First-principles data

compound & symmetry & system & theory & remark & formation energy with Fermi level in mid gap [eV] \\
\hline
Sr2YSbO6 & P21/c & Sb vacancy, in the growth that favours it most & r²SCAN with HSE06 band edges & further charges may be stable & 5.67 \\
LaSe2 & P21/c & I on Se's site, site 4e at 0.5 0.68 0.38, in the growth that favours it most & r²SCAN+rVV10 with HSE06 band edges & further charges may be stable & 1.45 \\
2H-SiC & - & Al-for-C substitution (AlC), in the growth that favours it most & r²SCAN with HSE06 band edges & - & 7.60 \\
ZrP$_2$S$_6$ & #84 & O-for-S substitution (OS), site 8k at 0.21 0.31 0.18, in the growth that favours it most & r²SCAN with HSE06 band edges & - & 0.41 \\
Y$_3$CuSiS$_7$ & #173 & N-for-S substitution (NS), site 6c at 0.11 0.58 0.74, in the growth that favours it most & r²SCAN with HSE06 band edges & - & 1.95 \\
Al$_2$BiSb & #122 & O-for-Sb substitution (OSb), in the growth that favours it most & r²SCAN+rVV10 with HSE06 band edges & - & 3.13 \\
Ba$_3$Sr$_4$O$_7$ & #71 & missing Ba atom (VBa), site 4i at 0 0 0.15, in the growth that favours it most & r²SCAN with HSE06 band edges & further charges may be stable & 0.28 \\
Cu$_2$B$_2$SeS$_3$ & #5 & F-for-S substitution (FS), site 4c at 0.25 0.77 0.31, in the growth that favours it most & r²SCAN with HSE06 band edges & further charges may be stable & 2.21 \\
N-wollastonite (YSiO$_2$N) & #15 & S-for-N substitution (SN), site 8f at 0.1 0.34 0.12, in the growth that favours it most & r²SCAN with HSE06 band edges & further charges may be stable; By its imaginary polar vibration the perfect crystal would distort at 0 K, and these numbers are for the undistorted form & 2.81 \\
Sc2S3 & Fddd & interstitial S, in the growth that favours it most & r²SCAN with HSE06 band edges & further charges may be stable & 1.45 \\
HoAsO4 & I41/amd & interstitial As, in the growth that favours it most & r²SCAN with HSE06 band edges & - & 4.05 \\
pyrochlore La2Hf2O7 & Fd-3m & interstitial Hf, in the growth that favours it most & r²SCAN with HSE06 band edges & further charges may be stable & -0.79 \\
CuScHfS$_4$ & #74 & antisite Sc on the Hf sublattice (ScHf), in the growth that favours it most & r²SCAN with HSE06 band edges & - & 0.12 \\
tetragonal ZrO$_2$ & - & Sr-for-Zr substitution (SrZr), in the growth that favours it most & r²SCAN with HSE06 band edges & further charges may be stable & 1.23 \\
beta-GeS2 & P21/c & interstitial Ge, in the growth that favours it most & r²SCAN+rVV10 with HSE06 band edges & further charges may be stable & 1.31 \\
As$_2$O$_5$ & #92 & Cu interstitial (Cu$_\text{i}$), in equilibrium with the phases into which the crystal would decompose & r²SCAN with HSE06 band edges & further charges may be stable & 0.68 \\
CuInZrSe$_3$ & #63 & antisite In on the Cu sublattice (InCu), in the growth that favours it most & r²SCAN with HSE06 band edges & further charges may be stable & 0.81 \\
Sc$_2$Se$_3$ & #70 & Dy-for-Sc substitution (DySc), site 16g at 0.12 0.12 0.38, in the growth that favours it most & r²SCAN with HSE06 band edges & - & 0.16 \\
MgPt$_3$O$_6$ & #65 & missing Pt atom (VPt), site 2b at 0.5 0 0, in equilibrium with the phases into which the crystal would decompose & r²SCAN with HSE06 band edges & further charges may be stable & 1.37 \\
ordered Hg$_{0.5}$Cd$_{0.5}$S & #33 & antisite Hg on the Cd sublattice (HgCd), in the growth that favours it most & r²SCAN+rVV10 with HSE06 band edges & - & 0.09 \\
MgHg$_2$S$_3$ & #36 & antisite Mg on the Hg sublattice (MgHg), in the growth that favours it most & r²SCAN+rVV10 with HSE06 band edges & - & -0.03 \\
arsenopyrite-type RhSb$_2$ & - & Te-for-Sb substitution (TeSb), site 4e at 0.35 0.64 0.13, in the growth that favours it most & r²SCAN with HSE06 band edges & - & 0.13 \\
Cd4ZnSe5 & R3m & N on Se's site, site 3a at 0 0 0.65, in the growth that favours it most & r²SCAN+rVV10 with HSE06 band edges & further charges may be stable & 2.73 \\
antimonselite (Sb$_2$Se$_3$) & - & Sn-for-Sb substitution (SnSb), site 4c at 0.03 0.25 0.24, in the growth that favours it most & r²SCAN+rVV10 with HSE06 band edges & further charges may be stable; The perfect crystal gains by a distortion that a defect or a carrier set off in another calculation, so it is probably unstable at 0 K, and these numbers are for the undistorted form & 0.89 \\